DFT results

Within r²SCAN, Mg₁₇Al₁₁Sn in Cm, monoclinic is found to have an E_above_hull of 28 meV per atom, a cohesive energy E_c of 2.49 eV/atom, a density of states at the Fermi energy of 0.31 per eV per atom, a bare linear specific-heat coefficient γ_b of 21.5 mJ/(mol K²), a density of 2.37 g cm⁻³ and a formation energy with SOC of -0.015 eV/atom.
Within r²SCAN, Rb₂Al(IO₃)₆ in R3̄, rhombohedral is found to have an E_above_hull of 16 meV per atom, a cohesive energy E_c of 3.16 eV/atom, a density of states at the Fermi energy of 0.30 per eV per atom, a bare linear specific-heat coefficient γ_b of 19.2 mJ/(mol K²), a density of 4.91 g cm⁻³ and a formation energy with SOC of -0.788 eV/atom.
In5I6 in C2/m was studied in r2SCAN+rVV10, where its E_above_hull equals 79 meV per atom, its cohesive energy E_c equals 2.46 eV/atom, its density of states at the Fermi energy equals 0.34 per eV per atom, its bare linear specific-heat coefficient γ_b equals 8.8 mJ/(mol K²), its density equals 5.05 g cm⁻³ and its formation energy with SOC equals -0.449 eV/atom.
HoRhZn in Pnma, orthorhombic was studied in r²SCAN, where its E_above_hull equals 0.0 meV per atom, its density of states at the Fermi energy equals 0.44 per eV per atom, its bare linear specific-heat coefficient γ_b equals 3.09 mJ/(mol K²) and its density equals 10.09 g cm⁻³.
Rh4Zn2InSn in P4/mmm was studied in r²SCAN, where its E_above_hull equals 0.0 meV per atom, its cohesive energy E_c equals 4.34 eV/atom, its density of states at the Fermi energy equals 0.16 per eV per atom, its bare linear specific-heat coefficient γ_b equals 2.96 mJ/(mol K²), its density equals 10.81 g cm⁻³ and its formation energy with SOC equals -0.539 eV/atom.
ScCuGa₂ in Cmcm, orthorhombic was studied in r²SCAN, where its E_above_hull equals 44 meV per atom, its cohesive energy E_c equals 3.87 eV/atom, its density of states at the Fermi energy equals 0.43 per eV per atom, its bare linear specific-heat coefficient γ_b equals 4.08 mJ/(mol K²) and its density equals 6.27 g cm⁻³.
Within r²SCAN, Ba₆NiPdAu₂ in R3, rhombohedral is found to have an E_above_hull of 87 meV per atom, a cohesive energy E_c of 3.17 eV/atom, a density of states at the Fermi energy of 0.47 per eV per atom, a bare linear specific-heat coefficient γ_b of 11.2 mJ/(mol K²), a density of 5.56 g cm⁻³ and a formation energy with SOC of -0.385 eV/atom.
Within r2SCAN+rVV10, HgH in Fddd, orthorhombic is found to have an E_above_hull of 91 meV per atom, a cohesive energy E_c of 1.45 eV/atom, a density of states at the Fermi energy of 0.07 per eV per atom, a bare linear specific-heat coefficient γ_b of 0.20 ×10⁻⁴ k_B/K per atom, a density of 8.28 g cm⁻³ and a formation energy with SOC of 0.113 eV/atom.